* Ge3Lu5 (P63/mcm): DFT-HSE06 volume 23.2 Å³ per atom
* Br2CrFGa (P4/mmm): r2SCAN+U volume 22.9 Å³ per atom